r²SCAN+rVV10 run on YBiTe₃ (P2₁/m, no. 11) finished: rms displacement along one axis at 298 K (Y) = 0.114 Å, rms displacement along one axis at 298 K (Bi) = 0.133 Å, rms displacement along one axis at 298 K (Te) = 0.118 Å
DFT (r2SCAN) run on Ca4ZnO5 (I4), neutral Zn vacancy, Zn-rich finished: unrelaxed formation energy = 6.38 eV, change of net moment = 2 μB
DFT (r2SCAN) run on Nb₄GaC₂N (P6̄m2, no. 187) finished: mean Bader charge (Nb) = 1.54 e, mean Bader charge (Ga) = -0.68 e, mean Bader charge (C) = -1.90 e, mean Bader charge (N) = -1.66 e
DFT (r2SCAN) run on SrAlP (Pnma, no. 62) finished: interband ε2 (3 eV) = 13, interband ε2 (5 eV) = 9.0